Crystal, Symmetry, System, Method, Remark, Result
tetragonal AgRh4Zn5, P4/mmm, -, r2SCAN, -, ρλ along the worst axis 21.1 ×10⁻¹⁶ Ω m²
monoclinic Ag4P12Zn, P21, -, r2SCAN, -, shear modulus G 30 GPa; Young's modulus of elasticity 79 GPa
Egyptian blue (CaCuSi4O10), -, at a temperature of 300 K, r2SCAN, -, isochoric heat capacity Cv 2.12 MJ/(m³ K)
orthorhombic AgBrHgS, Pmma, -, r2SCAN+rVV10, has imaginary modes, most negative phonon frequency -22 cm-1; highest phonon frequency ω_max 345 cm-1; highest zone-centre LO frequency 345 cm-1
Mg(0001) on RuO2(110) (rutile structure), -, -, r2SCAN+rVV10, this method failed its lab check, work of separation W_sep 3.28 J/m²; work of adhesion Wad (at most 2γ_metal) 1.33 J/m²; θc 0 degrees
triclinic As2CdMgP2Si2, P1, -, r2SCAN, -, ρ 3.78 g/cc; formation energy with respect to competing phases 5 meV/atom; cohesive energy of the solid 3.44 eV atom⁻¹
hexagonal InPd2Sr, P63/mmc, -0.5% strain applied along the [11-20] axis, r2SCAN, -, density of electronic states g(E) within roughly 0.2 eV on either side of the Fermi level 0.458 states/eV per atom; strain energy per atom 0.094 meV/atom; uniaxial tensile stress (negative in compression) -0.327 GPa
tetragonal FNdTe, P4/nmm, at a temperature of 300 K, r2SCAN, -, "single-grain lattice thermal conductivity κl (a axis, 100 nm grain) 2.5 W/mK; κL ∥ b (within one 100 nm grain) 2.5 W/mK; lattice thermal conductivity κL of an individual 100 nm crystallite along the c axis 1.4 W/mK"
orthorhombic AgAu4Pt, Cmmm, "neutral antisite gold on the silver sublattice (AuAg), 36-atom supercell, referenced to the pure elements", r2SCAN, -, formation energy E_f 0.21 eV
Li2HfTiPt2In2, P-4m2, -, r2SCAN, -, distance to the convex hull 3 meV/atom; cohesive energy of the solid 4.58 eV atom⁻¹; ρ 10.88 g/cc; ΔEf with SOC -0.786 eV atom⁻¹
C4H13Cl2N5O2, C2/c, -, r2SCAN+rVV10 shifted to the HSE06 gap, -, optical absorption edge at 1 μm⁻¹ (direct transitions only) 4.88 eV; calculated absorption onset relative to the band gap 0.10 eV; optical absorption edge at 10 μm⁻¹ (direct transitions only) 4.88 eV; 589 nm absorption coefficient due to k-conserving transitions 0.00 per μm; ideal solar cell efficiency for a 0.5 μm thick absorber with direct absorption only 0.0 %
tetragonal Ag2AlBSe4, I-4, -, r2SCAN shifted to the HSE06 gap, -, calculated absorption onset relative to the band gap 0.25 eV; optical absorption edge at 10 μm⁻¹ (direct transitions only) 3.49 eV; 589 nm absorption coefficient due to k-conserving transitions 0.00 per μm; ideal solar cell efficiency for a 0.5 μm thick absorber with direct absorption only 10.5 %
rhombohedral HoO2Rb, R-3m, -, r2SCAN, -, high-frequency dielectric constant ε∞ 3.46; ionic dielectric constant 10.9; optical index n 1.86; birefringence magnitude 0.099; sub-gap reflectivity R 0.091; αel 7.24 Å³ per formula unit
rhombohedral Mg3V2O8 (magnesium orthovanadate), R-3m, "fluorine incorporated on the oxygen sublattice (F_{O}), 18h site at (0.15, 0.85, 0.58)", HSE06, -, donor level (0/+) above Ev 2.65 eV; donor level (0/+) below Ec 2.32 eV
monoclinic BiO3Sc, Cc, at a pressure of 10 GPa, PBEsol, -, calculated band gap Eg 2.41 eV
tetragonal Ba2ClO3Tm, P4/nmm, -, r2SCAN, 4f levels left out, distance to the convex hull 0.0 meV/atom; ρ 6.26 g/cc